Computed values

PBEsol predicts that FePt₆Ni (space group P4/mmm) has a volume of the unit cell (8 atoms) of 113.0 Å³.

r2SCAN predicts that Ti₅Pd (space group Cmmm) has a volume of the unit cell (Z = 2) of 197.6 Å³.

PBEsol gives LaRh (space group P21/m) a unit cell volume (Z = 2) of 90.49 Å³ and a volume per atom of 22.62 Å³.

rev-vdW-DF2 predicts that WSTe (space group R3m) has a cell volume V (hexagonal axes) of 193.6 Å³ and a number of formula units Z of 3.

r2SCAN+rVV10 gives Sn₈Po(CN)(SCN)₇F₈ (space group Cm) a unit cell volume of 1602 Å³ and a number of formula units Z of 2.

HSE06 predicts that Hf₄GaSi (space group I422) has a volume of the unit cell (Z = 2) of 231.7 Å³ and a volume per atom of 19.30 Å³.

LDA gives In2AlSb3 (space group I-4m2) a unit cell volume of 377.3 Å³ and a number of formula units Z of 2.

optB86b-vdW predicts that SrPbSb₂ (space group P4/mmm) has a volume of the conventional unit cell of 119.2 Å³, a number of atoms in the cell of 4 and a volume per atom of 29.80 Å³.

r2SCAN gives RbHfAsSe (space group R3m) a unit cell volume (hexagonal axes, 12 atoms) of 327.0 Å³.

HSE06 gives KTiO(OH)₃ (space group P2₁3) a volume of the unit cell (36 atoms) of 502.6 Å³.

r2SCAN gives Th₂GeWN₆ (space group R3) a volume of the conventional unit cell (hexagonal axes) of 367.5 Å³ and a number of formula units Z of 3.

PET-OMat-S (machine-learned potential) predicts that aluminum orthotantalate (AlTaO₄) (space group I4₁md) has a unit cell volume of 254.2 Å³, a number of formula units Z of 4 and a volume per atom of 10.59 Å³.

r2SCAN+rVV10 gives La₄Bi₂S₉ (space group Pnma) a conventional cell volume (60 atoms) of 1479 Å³.

r2SCAN gives Hf₃Mo (space group Fm3̄m) a unit-cell volume (16 atoms) of 321.0 Å³.

r2SCAN+U gives Fe2ClF5 (space group I41md) a unit cell volume (Z = 4) of 600.0 Å³.

MS0 gives KH₂PO₃S (space group Cm) a unit cell volume (Z = 2) of 234.0 Å³.

r2SCAN+rVV10 gives Tl5AsTe (space group P21/m) a conventional cell volume (Z = 2) of 448.3 Å³ and a volume per atom of 32.02 Å³.

r2SCAN gives RhCu₂In (space group P4/mmm) a unit-cell volume (4 atoms) of 56.71 Å³ and a volume per atom of 14.18 Å³.

MACE-MPA-0 (machine-learned potential) predicts that V2CrFe (space group C2) has a conventional cell volume (Z = 2) of 98.08 Å³.

LDA gives Ca2PbBr6 (space group P-31m) a unit-cell volume of 276.7 Å³ and a number of formula units Z of 1.

r2SCAN gives V2Mn3Al (space group P4/mmm) (remark: doubtful) a volume of the conventional unit cell (Z = 1) of 82.75 Å³.

r2SCAN+rVV10 gives NaTeO₃ (space group P2₁/c) a volume of the unit cell of 242.8 Å³, a number of atoms in the cell of 20 and a volume per atom of 12.14 Å³.

SevenNet-0 (machine-learned potential) predicts that Mn₃Fe₃PdNi (space group Cmcm) has a volume of the unit cell of 405.0 Å³ and a number of formula units Z of 4.

BLYP predicts that CaMn₂Sb₂ (space group P3̄m1) has a unit cell volume of 136.7 Å³ and a number of atoms in the cell of 5.